Calculated properties

Formula; Space group; Theory; Theoretical E_gap [eV]
VSn2I6; C2/m; LDA; 0.54